According to r2SCAN+U shifted to the HSE06 gap, farringtonite-type Co3(PO4)2 [P2_1/c] has a refractive index in the long-wavelength limit of 1.69, a high-frequency dielectric constant of 2.84, a n at 589 nm of 1.71, a birefringence Δn at long wavelengths of 0.038, a Δn(589 nm) of 0.041 and a constringence of 51. According to GW (G0W0 from r2SCAN), Sc4C3 [I-43d] has a calculated direct band gap of 1.04 eV, a QP renormalization factor Z_VBM of 0.73 and a CBM quasiparticle weight Z of 0.73. According to DFT-HSE06, Sr2ScAsO6 [Fm-3m] has a calculated band-gap energy of 5.2 eV. At the SevenNet-l3i5 (machine-learned potential) level, La6IrO12 [R-3] shows a volume of 16 Å^3/atom. At the DFT-r2SCAN level, Nb2CuSn [P4/mmm] shows a calculated band-gap energy of 0.0 eV. According to r2SCAN+rVV10 with HSE06 band edges, a fluorite ThO2(111)/rhombohedral TlErS2(0001) stack (remark: 4f levels left out) has a valence band discontinuity ΔEv (positive if higher in the film) of -2.56 eV and a conduction band discontinuity ΔEc (positive if higher in the film) of 1.66 eV. At the DFT-r2SCAN level, HfMnP(210) [Pnma] shows a specific surface energy of 1.8 J/m^2. According to r2SCAN+rVV10, C12H13CuN3O8 [P-1] has an energy above the ground-state hull of 275 meV per atom, a crystal binding energy relative to isolated atoms of 4.85 eV/atom and a mass density of 1.90 g cm⁻³.